Calculated properties

Tm2MgGe2 in P4/mbm, (110)-oriented surface, terminated by half a layer of Mg over Tm by DFT-r2SCAN → surface energy per unit area 1.5 J/m^2